Holes in tetragonal SrZnSbF (space group P4/nmm, tetragonal) was studied in HSE06+SOC, where its maximum power factor per unit relaxation time (PF/τ) for Seebeck magnitudes ≥ 100 μV/K at 300 K equals 5.8 ×10¹⁰ W/(m K² s).
Within r2SCAN+SOC, holes in monoclinic HgZn2Se3 (space group Cc, monoclinic) (remark: The undoped crystal's own electrons and holes change the coefficient by 10 μV/K or more up to 10¹⁸ per cm³ at 900 K, and the second set's often at heavier doping and lower temperature too. Those values hang on the gap, and on giving electrons and holes the same relaxation time. r2SCAN usually makes a gap too narrow. HSE06 gives these bands a gap of 1.32 eV) is found to have a maximum power factor per unit relaxation time (PF/τ) for Seebeck magnitudes ≥ 100 μV/K at 300 K of 6.5 ×10¹⁰ W/(m K² s) and a maximum power factor per unit relaxation time (PF/τ) for Seebeck magnitudes ≥ 100 μV/K at 600 K of 25 ×10¹⁰ W/(m K² s).